| Crystal | Symmetry | Functional | Frequency of the lowest Γ-point optical mode (negative values denote imaginary frequencies) [cm⁻¹] |
|---|---|---|---|
| InAl4N4As | R3m | PET-OMat-S (machine-learned potential) | 70.89 |